Heusler AlPd₂Ti by DFT-r2SCAN => volume of the unit cell (16 atoms) 239.6 Å³
monoclinic O₆Sr₃Tc (#14) by DFT-r2SCAN => unit cell volume (20 atoms) 291.8 Å³
SrRuB (P4/nmm) by vdW-DF3-opt2 => unit cell volume 139.7 Å³, number of atoms in the cell 6
cubic Co₅Zr (#216) by DFT-PBEsol => unit cell volume 290.9 Å³, number of formula units Z 4
tetragonal K₃O₈Ta (#121) by MACE-MPA-0 (machine-learned potential) => volume of the unit cell (24 atoms) 395.8 Å³, volume per atom 16.49 Å³
tetragonal KLaO₆Sn₂ (#121) by DFT-r2SCAN => unit cell volume 265.7 Å³, number of atoms in the cell 20
Mn5Ti4O18 (C2/m) by r2SCAN+U => volume of the unit cell 558.9 Å³, number of atoms in the cell 54, volume per atom 10.35 Å³
monoclinic AgCd₇Mg₈Te₁₆ (#6) by DFT-r2SCAN => unit-cell volume (32 atoms) 1098 Å³
Li4SiS4 (Pnma) by r2SCAN+rVV10 => cell volume 642.6 Å³, number of atoms in the cell 36, volume per atom 17.85 Å³
delta-niobium mononitride by DFT (LDA) (remark: doubtful: the cell's symmetry or starting geometry may have kept it from a lower structure) => cell volume (8 atoms) 83.50 Å³
monoclinic tungsten mononitride (#8) by AM05 => volume of the unit cell 85.38 Å³, number of atoms in the cell 8, volume per atom 10.67 Å³
orthorhombic CN₂TaV₂ (#38) by DFT-PBE => unit cell volume (12 atoms) 115.9 Å³, volume per atom 9.657 Å³
Cs2LiRhF6 (Fm-3m) by DFT-r2SCAN => cell volume V 623.7 Å³, number of formula units Z 4
orthorhombic AlGdNb₂O₆ (#46) by DFT-r2SCAN => conventional cell volume (40 atoms) 471.6 Å³
monoclinic SSb₂SeTe (#12) by r2SCAN+D3(BJ) => cell volume 562.0 Å³, number of atoms in the cell 20
orthorhombic Ba₂Ge₃Mn₄Pb (#38) by DFT-r2SCAN (remark: doubtful: it relaxed to a cell whose proportions differ from the given one's by over 8%) => cell volume 492.4 Å³, number of formula units Z 2
monoclinic O₆Si₂Sn (#5) by revTPSS => cell volume 258.7 Å³, number of formula units Z 2
cubic Ba₂HfO₆Zr (#225) by DFT-PBEsol => unit-cell volume 577.7 Å³, number of atoms in the cell 40
monoclinic Fe₂Mn (#12) by DFT-PBEsol => unit-cell volume 62.13 Å³, number of formula units Z 2
cubic triiron aluminide (#225) by EAM (force field) => unit-cell volume (16 atoms) 200.6 Å³
orthorhombic AsBaF (#63) by DFT-PBEsol => unit cell volume (12 atoms) 279.0 Å³, volume per atom 23.25 Å³
tetragonal AuCl₃Cs perovskite (#139) by DFT (LDA) => unit cell volume 536.4 Å³, number of atoms in the cell 20, volume per atom 26.82 Å³
tetragonal Cl₆GeK₂ (#87) by DFT-PBEsol => volume of the unit cell 461.6 Å³, number of atoms in the cell 18
orthorhombic LiO₈Ta₃ (#59) by SevenNet-l3i5 (machine-learned potential) => unit cell volume (24 atoms) 332.1 Å³